Pd4Ag4Au (#139) by DFT-r2SCAN -> states at the Fermi level 0.34 per eV per atom
V6Rh5Ir (C2/m) by DFT-r2SCAN -> states at the Fermi level 0.51 per eV per atom
Mg11Pt4In9 (#65) by DFT-r2SCAN -> states at the Fermi level 0.31 per eV per atom
BaCaAu4 (#191) by DFT-r2SCAN -> states at the Fermi level 0.28 per eV per atom